DFT results

When rock-salt lanthanum monoantimonide (#225) is calculated with PET-OMat-S (machine-learned potential), the volume of the unit cell (8 atoms) is 280.9 Å³. When AlSrSi (#187) is calculated with DFT-PBEsol, the unit cell volume is 72.47 Å³ and the number of atoms in the cell is 3. When PtPdSi (#62) is calculated with DFT-r2SCAN, the unit cell volume is 174.1 Å³ and the number of atoms in the cell is 12. We ran DFT-PBEsol on Na3K5S4 (#215) and found that its unit cell volume is 353.6 Å³, its number of formula units Z is 1 and its volume per atom is 29.46 Å³. We ran vdW-DF-cx on PdNa2C2 (#164) and found that its unit-cell volume is 91.15 Å³, its number of formula units Z is 1 and its volume per atom is 18.23 Å³. When L11 PtCu (R-3m) is calculated with AM05, the unit cell volume (hexagonal axes, Z = 3) is 79.76 Å³. When SnZnSbP (#9) is calculated with r2SCAN+rVV10, the unit cell volume (Z = 4) is 421.3 Å³. When CoGe (Pm-3m) is calculated with DFT-PBE, the unit cell volume (Z = 1) is 25.37 Å³. When V3Mo5 (P4/mmm) is calculated with DFT-r2SCAN, the unit cell volume is 117.0 Å³ and the number of atoms in the cell is 8. When PdCuSn2 (P-3m1) is calculated with MACE-MPA-0 (machine-learned potential), the unit cell volume is 80.34 Å³ and the number of atoms in the cell is 4. We ran SevenNet-l3i5 (machine-learned potential) on HfAl2PbO6 (#121) and found that its volume of the conventional unit cell is 209.7 Å³ and its number of formula units Z is 2. We ran DFT-r2SCAN on Al3BaSi (#107) and found that its unit cell volume is 224.8 Å³ and its number of atoms in the cell is 10. We ran MACE-MPA-0 (machine-learned potential) on Ga3NiIr2Ti3 (#189) and found that its unit cell volume is 132.7 Å³ and its number of atoms in the cell is 9. We ran DFT-r2SCAN on Mo2YLaN6 (#6) and found that its conventional cell volume (Z = 1) is 161.2 Å³ and its volume per atom is 16.12 Å³. When Ta4AlTe6Se2 (#44) is calculated with r2SCAN+rVV10, the unit cell volume (Z = 2) is 670.8 Å³. When TaCuRb2S4 (#70) is calculated with DFT-r2SCAN, the cell volume V (64 atoms) is 1829 Å³ and the volume per atom is 28.58 Å³.